TaNiGa (I4mm)
functional: r2SCAN
volume of the unit cell (Z = 2): 83.66 Å³
volume per atom: 13.94 Å³

ZnPd₂Li₃Si₂ (R3m)
functional: r2SCAN
unit cell volume (hexagonal axes): 314.6 Å³
number of formula units Z: 3

Sc₃Zr₂PbB₈Bi (P3m1)
functional: r2SCAN
unit cell volume: 203.1 Å³
number of formula units Z: 1

Zr₂HfSi₂ (P4/mbm)
functional: r2SCAN+rVV10
conventional cell volume: 183.5 Å³
number of formula units Z: 2
volume per atom: 18.35 Å³

Fe (Fm3̄m)
functional: r2SCAN
remark: doubtful
cell volume V (4 atoms): 48.52 Å³

AlCdSbS (R3m)
functional: r2SCAN
cell volume (hexagonal axes): 328.1 Å³
number of formula units Z: 3

In₂ScLi (P4/mmm)
functional: PBEsol
volume of the unit cell (Z = 1): 79.76 Å³
volume per atom: 19.94 Å³

Ru₃V (P6₃/mmc)
functional: LDA
conventional cell volume: 103.9 Å³
number of atoms in the cell: 8

anti-ThCr2Si2-type BiGd₂O₂
functional: r2SCAN
unit-cell volume (10 atoms): 208.4 Å³

Zn3Ga2Se6 (P3m1)
functional: r2SCAN+rVV10
conventional cell volume: 249.6 Å³
number of formula units Z: 1

Os₂PaSi₂ (I4/mmm)
functional: r2SCAN
volume of the conventional unit cell (10 atoms): 166.3 Å³
volume per atom: 16.63 Å³

NiPtCo₂Fe₄ (Amm2)
functional: EAM (force field)
remark: doubtful: it relaxed to a cell whose proportions differ from the given one's by over 8%
unit cell volume (Z = 2): 183.2 Å³